Computed values

crystal  symmetry  theory  nearest neighbours (B–N) [Å]  nearest neighbours (Ca–N) [Å]
B1 Ca2 N1  C2/m  r2SCAN+rVV10  1.39  2.35